DFT results

We ran r2SCAN on CaCu₂SiSe₄ (space group I-42m) and found that its stiffness coefficient c11 is 88.8 GPa, its stiffness coefficient c12 is 61.0 GPa, its stiffness coefficient c13 is 51.0 GPa, its stiffness coefficient c33 is 48.5 GPa, its stiffness coefficient c44 is 20.4 GPa and its stiffness coefficient c66 is 10.2 GPa.
When Ti₄Co₅Zn (space group P4/mmm) is calculated with r2SCAN, the stiffness coefficient c11 is 264 GPa, the stiffness coefficient c12 is 112 GPa, the stiffness coefficient c13 is 94.2 GPa, the stiffness coefficient c33 is 286 GPa, the stiffness coefficient c44 is 90.3 GPa and the stiffness coefficient c66 is 108 GPa.
When La₂Ga₂Al₅ (space group P4/mmm) is calculated with r2SCAN, the stiffness coefficient c11 is 130 GPa, the stiffness coefficient c12 is 45.5 GPa, the stiffness coefficient c13 is 40.7 GPa, the stiffness coefficient c33 is 132 GPa, the stiffness coefficient c44 is 53.2 GPa and the stiffness coefficient c66 is 61.4 GPa.
When Cu₂MnCr₃Se₈ (space group R-3m) is calculated with r2SCAN, the stiffness coefficient c11 is 119 GPa, the stiffness coefficient c12 is 57.9 GPa, the stiffness coefficient c13 is 57.4 GPa, the stiffness coefficient c33 is 120 GPa, the stiffness coefficient c44 is 29.7 GPa and the stiffness coefficient c14 is 1.3 GPa.
When Pd₂Au₃Al₂ (space group C2/m) is calculated with r2SCAN, the stiffness coefficient c44 is 58.8 GPa, the stiffness coefficient c55 is 39.1 GPa, the stiffness coefficient c66 is 54.9 GPa, the stiffness coefficient c15 is -20.1 GPa, the stiffness coefficient c25 is 1.2 GPa and the stiffness coefficient c35 is 13.6 GPa.
We ran r2SCAN+rVV10 on NiIn₂Te₄ (space group P1) and found that its stiffness coefficient c24 is -1.3 GPa, its stiffness coefficient c25 is -1.5 GPa, its stiffness coefficient c26 is -1.7 GPa, its stiffness coefficient c34 is -1.2 GPa, its stiffness coefficient c35 is 1.0 GPa and its stiffness coefficient c36 is 0.5 GPa.
When Sc₃GeC (space group Pm-3m) is calculated with r2SCAN, the stiffness coefficient c11 is 259 GPa, the stiffness coefficient c12 is 37.7 GPa and the stiffness coefficient c44 is 79.8 GPa.
We ran r2SCAN+rVV10 on Ba₈AuO₂ (space group C2/m) and found that its stiffness coefficient c11 is 15.5 GPa, its stiffness coefficient c12 is 10.8 GPa, its stiffness coefficient c13 is 6.7 GPa, its stiffness coefficient c22 is 14.6 GPa, its stiffness coefficient c23 is 5.3 GPa and its stiffness coefficient c33 is 15.6 GPa.
We ran r2SCAN+U on YCr(BO₃)₂ (space group R-3) and found that its stiffness coefficient c11 is 349 GPa, its stiffness coefficient c12 is 134 GPa, its stiffness coefficient c13 is 118 GPa, its stiffness coefficient c33 is 208 GPa, its stiffness coefficient c44 is 74.3 GPa and its stiffness coefficient c14 is 32.7 GPa.
We ran r2SCAN on Fe₂Te₃Se (space group Pm) and found that its stiffness coefficient c44 is 27.4 GPa, its stiffness coefficient c55 is 35.8 GPa, its stiffness coefficient c66 is 25.0 GPa, its stiffness coefficient c15 is -0.7 GPa, its stiffness coefficient c25 is -3.0 GPa and its stiffness coefficient c35 is -5.1 GPa.
We ran r2SCAN+rVV10 on Bi₃SbAs₄ (space group Pm-3m) and found that its stiffness coefficient c11 is 191 GPa, its stiffness coefficient c12 is 13.4 GPa and its stiffness coefficient c44 is 26.2 GPa.
When BaCa₂Ag₂ (space group Cmc2₁) is calculated with r2SCAN, the stiffness coefficient c11 is 30.0 GPa, the stiffness coefficient c12 is 24.3 GPa, the stiffness coefficient c13 is 22.7 GPa, the stiffness coefficient c22 is 40.7 GPa, the stiffness coefficient c23 is 18.2 GPa and the stiffness coefficient c33 is 35.6 GPa.
When Ba2MnHfSe5 (space group Cmc21) is calculated with r2SCAN+rVV10, the stiffness coefficient c44 is 19.6 GPa, the stiffness coefficient c55 is 31.3 GPa and the stiffness coefficient c66 is 28.1 GPa.
We ran r2SCAN on La₂Pt₆SnB (space group R-3m) and found that its stiffness coefficient c11 is 211 GPa, its stiffness coefficient c12 is 98.0 GPa, its stiffness coefficient c13 is 109 GPa, its stiffness coefficient c33 is 182 GPa, its stiffness coefficient c44 is 51.4 GPa and its stiffness coefficient c14 is -14.7 GPa.
When ScRu₂B₃ (space group Cmcm) is calculated with r2SCAN, the stiffness coefficient c44 is 153 GPa, the stiffness coefficient c55 is 173 GPa and the stiffness coefficient c66 is 158 GPa.
When Y₂PdAl₈ (space group P4/mmm) is calculated with r2SCAN, the stiffness coefficient c11 is 194 GPa, the stiffness coefficient c12 is 27.2 GPa, the stiffness coefficient c13 is 45.3 GPa, the stiffness coefficient c33 is 187 GPa, the stiffness coefficient c44 is 66.7 GPa and the stiffness coefficient c66 is 58.2 GPa.